tetragonal intermetallic Co5CuGa4 in P4/mmm, tetragonal / PET-OMat-S (machine-learned potential) / elastic constant C44 108.8 GPa / Poisson's ratio (Hill average) 0.320 / longitudinal speed of sound in a polycrystal 5.450 km/s / transverse speed of sound in a polycrystal 2.806 km/s / elastic Debye temperature 410.7 K
orthorhombic Hf2TiCoV4Ge4 in Amm2, orthorhombic / hybrid DFT (HSE06) / calculated band gap 0.00 eV